non-crystalline Ge$_{50}$Te$_{30}$Se$_{20}$ by r2SCAN+rVV10 (remark: a learned potential made the glass; this method failed its lab check; its conductivities tend to be low) -> Allen-Feldman thermal conductivity at 100 K 0.170 W/m-K, Allen-Feldman thermal conductivity at 150 K 0.180 W/m-K, Allen-Feldman thermal conductivity at 200 K 0.184 W/m-K, Allen-Feldman thermal conductivity at 250 K 0.186 W/m-K, Allen-Feldman thermal conductivity at 400 K 0.188 W/m-K, Allen-Feldman thermal conductivity at 500 K 0.189 W/m-K
non-crystalline 46.2Ta$_2$O$_5$–24.8Y$_2$O$_3$–29.1ZrO$_2$ (mol%) by r2SCAN+rVV10 (remark: a learned potential made the glass; this method failed its lab check; its conductivities tend to be low) -> Allen-Feldman thermal conductivity at 600 K 0.947 W/m-K
non-crystalline 66.7SiO$_2$–13B$_2$O$_3$–20.3TiO$_2$ (mol%) by r2SCAN+rVV10 (remark: a learned potential made the glass; this method failed its lab check; its conductivities tend to be low) -> Allen-Feldman thermal conductivity at 100 K 0.418 W/m-K, Allen-Feldman thermal conductivity at 150 K 0.558 W/m-K, Allen-Feldman thermal conductivity at 200 K 0.655 W/m-K, Allen-Feldman thermal conductivity at 250 K 0.726 W/m-K, Allen-Feldman thermal conductivity at 400 K 0.856 W/m-K, Allen-Feldman thermal conductivity at 500 K 0.904 W/m-K
non-crystalline Ge$_{24}$As$_{10}$Te$_{42}$Se$_{24}$ by r2SCAN+rVV10 (remark: a learned potential made the glass; this method failed its lab check; its conductivities tend to be low) -> Allen-Feldman thermal conductivity at 100 K 0.120 W/m-K, Allen-Feldman thermal conductivity at 150 K 0.125 W/m-K, Allen-Feldman thermal conductivity at 200 K 0.127 W/m-K, Allen-Feldman thermal conductivity at 250 K 0.128 W/m-K, Allen-Feldman thermal conductivity at 400 K 0.129 W/m-K, Allen-Feldman thermal conductivity at 500 K 0.129 W/m-K
non-crystalline 52.7Al$_2$O$_3$–25.9Y$_2$O$_3$–21.4HfO$_2$ (mol%) by r2SCAN+rVV10 (remark: a learned potential made the glass; this method failed its lab check; its conductivities tend to be low) -> Allen-Feldman thermal conductivity at 100 K 0.422 W/m-K, Allen-Feldman thermal conductivity at 150 K 0.625 W/m-K, Allen-Feldman thermal conductivity at 200 K 0.780 W/m-K, Allen-Feldman thermal conductivity at 250 K 0.893 W/m-K, Allen-Feldman thermal conductivity at 400 K 1.08 W/m-K, Allen-Feldman thermal conductivity at 500 K 1.14 W/m-K
non-crystalline H$_{48}$Si$_{30}$C$_{17}$N$_5$ (ρ = 2.214 g/cm³) by r2SCAN+rVV10 (remark: a learned potential made the glass; this method failed its lab check; its conductivities tend to be low) -> Allen-Feldman thermal conductivity at 600 K 1.09 W/m-K
non-crystalline 24Ta$_2$O$_5$–9.3Bi$_2$O$_3$–66.7TeO$_2$ (mol%) by r2SCAN+rVV10 (remark: a learned potential made the glass; this method failed its lab check; its conductivities tend to be low) -> Allen-Feldman thermal conductivity at 600 K 0.658 W/m-K
non-crystalline Si$_{21}$Te$_{49}$Se$_{30}$ by r2SCAN+rVV10 (remark: a learned potential made the glass; this method failed its lab check; its conductivities tend to be low) -> Allen-Feldman thermal conductivity at 600 K 0.118 W/m-K
non-crystalline 58.5ZrO$_2$–15.2Ta$_2$O$_5$–19.5SiO$_2$–6.7Y$_2$O$_3$ (mol%) by r2SCAN+rVV10 (remark: a learned potential made the glass; this method failed its lab check; its conductivities tend to be low) -> Allen-Feldman thermal conductivity at 100 K 0.409 W/m-K, Allen-Feldman thermal conductivity at 150 K 0.568 W/m-K, Allen-Feldman thermal conductivity at 200 K 0.682 W/m-K, Allen-Feldman thermal conductivity at 250 K 0.764 W/m-K, Allen-Feldman thermal conductivity at 400 K 0.898 W/m-K, Allen-Feldman thermal conductivity at 500 K 0.941 W/m-K
non-crystalline 79.8SnO$_2$–13.8WO$_3$–6.4In$_2$O$_3$ (mol%) by r2SCAN+rVV10 (remark: a learned potential made the glass; this method failed its lab check; its conductivities tend to be low) -> Allen-Feldman thermal conductivity at 600 K 0.849 W/m-K
non-crystalline 38.7In$_2$O$_3$–29.4Al$_2$O$_3$–18.5SnO$_2$–13.4ZnO (mol%) by r2SCAN+rVV10 (remark: a learned potential made the glass; this method failed its lab check; its conductivities tend to be low) -> Allen-Feldman thermal conductivity at 600 K 0.915 W/m-K
non-crystalline 66.3HfO$_2$–10.5Al$_2$O$_3$–17.7ZrO$_2$–5.5TiO$_2$ (mol%) by r2SCAN+rVV10 (remark: a learned potential made the glass; this method failed its lab check; its conductivities tend to be low) -> Allen-Feldman thermal conductivity at 600 K 1.03 W/m-K
non-crystalline 53.6TiO$_2$–37.2GeO$_2$–9.3Al$_2$O$_3$ (mol%) by r2SCAN+rVV10 (remark: a learned potential made the glass; this method failed its lab check; its conductivities tend to be low) -> Allen-Feldman thermal conductivity at 100 K 0.453 W/m-K, Allen-Feldman thermal conductivity at 150 K 0.646 W/m-K, Allen-Feldman thermal conductivity at 200 K 0.784 W/m-K, Allen-Feldman thermal conductivity at 250 K 0.885 W/m-K, Allen-Feldman thermal conductivity at 400 K 1.06 W/m-K, Allen-Feldman thermal conductivity at 500 K 1.11 W/m-K
non-crystalline Ge$_{13}$S$_{50}$Te$_{37}$ by r2SCAN+rVV10 (remark: a learned potential made the glass; this method failed its lab check; its conductivities tend to be low) -> Allen-Feldman thermal conductivity at 100 K 0.119 W/m-K, Allen-Feldman thermal conductivity at 150 K 0.125 W/m-K, Allen-Feldman thermal conductivity at 200 K 0.128 W/m-K, Allen-Feldman thermal conductivity at 250 K 0.129 W/m-K, Allen-Feldman thermal conductivity at 400 K 0.131 W/m-K, Allen-Feldman thermal conductivity at 500 K 0.132 W/m-K
non-crystalline Si$_{36}$As$_{24}$Te$_{40}$ by r2SCAN+rVV10 (remark: a learned potential made the glass; this method failed its lab check; its conductivities tend to be low) -> Allen-Feldman thermal conductivity at 100 K 0.121 W/m-K, Allen-Feldman thermal conductivity at 150 K 0.129 W/m-K, Allen-Feldman thermal conductivity at 200 K 0.133 W/m-K, Allen-Feldman thermal conductivity at 250 K 0.136 W/m-K, Allen-Feldman thermal conductivity at 400 K 0.139 W/m-K, Allen-Feldman thermal conductivity at 500 K 0.139 W/m-K
non-crystalline Ga$_{18}$As$_6$Te$_{76}$ by r2SCAN+rVV10 (remark: a learned potential made the glass; this method failed its lab check; its conductivities tend to be low) -> Allen-Feldman thermal conductivity at 600 K 0.130 W/m-K